Simulation summary

Ga4SiGe3Te4 [Cm] by vdW-DF -> unit-cell volume 752.6 Å³, number of formula units Z 2